Calculations on Ga<sub>2</sub>Te<sub>2</sub>S in #44 with r²SCAN and r²SCAN+rVV10 yield a highest LO frequency of the IR-active modes of 403 cm-1.
With r2SCAN, we obtain for ZnAuF<sub>5</sub> in #2 a highest LO frequency of the IR-active modes of 644 cm-1.
Calculations on In7GeIrO8 in F-43m with r2SCAN yield a highest LO frequency of the IR-active modes of 667 cm-1.
With r2SCAN, we obtain for BiSnSbO6 in P-31c a highest LO frequency of the IR-active modes of 671 cm-1.
With r2SCAN, we obtain for ZnInON in #26 a highest LO frequency of the IR-active modes of 667 cm-1.
With r²SCAN and r²SCAN+rVV10, we obtain for BaCa2Se3 in P-3m1 a highest LO frequency of the IR-active modes of 249 cm-1.
With r²SCAN and r²SCAN+rVV10, we obtain for WMoS<sub>4</sub> in #164 a highest LO frequency of the IR-active modes of 472 cm-1.
With r2SCAN, we obtain for Bi<sub>3</sub>O<sub>4</sub>Cl in #15 a highest LO frequency of the IR-active modes of 639 cm-1.